r2SCAN meta-GGA predicts that TiPaKO5 (space group C2/c, monoclinic) has a conventional cell volume of 537.0 Å³ and a number of atoms in the cell of 32.
MS2 predicts that CrNb (space group Pm-3m) has a conventional cell volume (2 atoms) of 29.20 Å³ and a volume per atom of 14.60 Å³.
r2SCAN meta-GGA predicts that Ga3Zn4NiCa2 (space group P-4m2, tetragonal) has a conventional cell volume (10 atoms) of 181.4 Å³.
OFR2 gives iridium(III) sulfide (Ir2S3) (space group Pbcn, orthorhombic) a unit-cell volume of 313.4 Å³ and a number of formula units Z of 4.
r²SCAN+SOC predicts that zinc polonide (ZnPo) (space group F-43m, cubic) has a volume of the conventional unit cell (Z = 4) of 256.7 Å³ and a volume per atom of 32.08 Å³.
DFT (PBE) gives HfIrSi2 (space group Pmma) a volume of the unit cell (8 atoms) of 127.9 Å³ and a volume per atom of 15.98 Å³.
r2SCAN meta-GGA predicts that ZrMn4Ni15 (space group P4/mmm) has a unit cell volume of 230.6 Å³, a number of atoms in the cell of 20 and a volume per atom of 11.53 Å³.
PET-OMat-S (machine-learned potential) predicts that Pt2BaBAs (space group I4mm, tetragonal) has a unit cell volume of 205.2 Å³ and a number of formula units Z of 2.
r²SCAN+rVV10 gives NiPtCoSi3 (space group R3m, rhombohedral) a volume of the unit cell (hexagonal axes, 18 atoms) of 240.9 Å³.
r²SCAN+U gives Cr3Zn3O8 (space group R-3m, rhombohedral) a unit cell volume (hexagonal axes, 42 atoms) of 435.1 Å³.
r2SCAN meta-GGA gives cristobalite-type BPO4 (space group I-4) a cell volume of 126.1 Å³ and a number of formula units Z of 2.
r2SCAN meta-GGA predicts that La3NiN (space group Pnma) has a volume of the conventional unit cell (Z = 4) of 473.8 Å³.
DFT-LDA predicts that CoMo3 (space group Pm-3n, cubic) (remark: doubtful) has a volume of the conventional unit cell of 110.7 Å³ and a number of atoms in the cell of 8.
DFT-LDA gives trigonal barium disilicide (space group P-3m1, trigonal) a unit cell volume of 72.83 Å³, a number of atoms in the cell of 3 and a volume per atom of 24.28 Å³.
r²SCAN+rVV10 gives ZrHf2S2Se4 (space group C2/m) a cell volume V of 440.8 Å³ and a number of atoms in the cell of 18.
DFT (PBE) gives KLaSi4 (space group Pmmm) a unit cell volume (Z = 1) of 137.7 Å³ and a volume per atom of 22.95 Å³.
PET-OMAD-S+D3(BJ) (machine-learned potential) gives La2GeBr2 (space group R-3m, rhombohedral) a unit cell volume (hexagonal axes) of 457.4 Å³ and a number of atoms in the cell of 15.
PET-OMat-S (machine-learned potential) gives Hf3Ti3Ni4Zn2 (space group I4/mmm) a volume of the unit cell of 371.5 Å³ and a number of formula units Z of 2.
r2SCAN meta-GGA gives Sn4MnTe5 (space group I4, tetragonal) a unit cell volume of 622.3 Å³ and a number of atoms in the cell of 20.
r2SCAN meta-GGA gives In28Ga3SbO48 (space group P-1) a unit cell volume of 1029 Å³, a number of atoms in the cell of 80 and a volume per atom of 12.86 Å³.
r2SCAN meta-GGA gives RhCo2Hf3 (space group P4/mmm, tetragonal) a unit cell volume of 98.28 Å³ and a number of atoms in the cell of 6.
r²SCAN+rVV10 gives AlAsS4 (space group P222, orthorhombic) a unit-cell volume of 307.4 Å³ and a number of formula units Z of 2.
r2SCAN meta-GGA gives AlGaTa4C2 (space group P-6m2, hexagonal) a conventional cell volume (8 atoms) of 113.7 Å³ and a volume per atom of 14.21 Å³.
RPBE gives orthorhombic copper germanate (remark: it relaxed far from the starting structure) a unit-cell volume of 182.0 Å³, a number of atoms in the cell of 10 and a volume per atom of 18.20 Å³.